[r2SCAN meta-GGA] tetragonal NbV₃Cr₄Al₄(100) surface [P4mm]: surface energy = 1.99 J/m2